First-principles data

formula; symmetry; system; method; trapping energy [eV]; level above valence band [eV]; distortion energy [eV]
InTa(PO4)2(SO4); Cc; self-trapped hole; r²SCAN; 1.09; 2.47; 1.38
LaAsO4; No. 88; small hole polaron; r²SCAN; 0.72; 2.02; 1.30